formula	space group	functional	result
cubic Cs2CaGeCl6	Fm-3m	WC	unit-cell volume (40 atoms) 1198 Å³
Y4Ga2O	I4/mmm	r²SCAN	unit-cell volume 323.0 Å³; number of atoms in the cell 14; volume per atom 23.07 Å³
Cd(OH)2	Cm	r²SCAN	unit-cell volume 199.6 Å³; number of atoms in the cell 20; volume per atom 9.980 Å³
tetragonal In5GaSb6	P-4m2	PET-MAD-S 1.6 (machine-learned potential)	unit-cell volume 407.4 Å³; number of formula units Z 1
SrPbTiSnO6	Pmmm	PBEsol	unit-cell volume 126.9 Å³; number of formula units Z 1
Ba4AuSe3	Pm-3m	r2SCAN+rVV10	unit-cell volume 289.5 Å³; number of atoms in the cell 8
CaVF6	C2/m	r2SCAN+U	unit-cell volume 257.0 Å³; number of formula units Z 2
BaCaTi2O6	Pmm2	PBEsol	unit-cell volume 120.8 Å³; number of formula units Z 1; volume per atom 12.08 Å³